[GGA-PBEsol] LaNi2Sb2 (space group P4/nmm): unit-cell volume (10 atoms) = 196.7 Å³, volume per atom = 19.67 Å³
[r²SCAN] Fe2Rh3Ge (space group P-3m1, no. 164): unit-cell volume = 161.7 Å³, number of atoms in the cell = 12
[HSE06+D3] SiBiSe3 (space group R-3, no. 148): unit-cell volume (hexagonal axes, Z = 6) = 837.9 Å³
[r²SCAN] Ca4PAsO (space group I4mm): unit-cell volume (14 atoms) = 311.8 Å³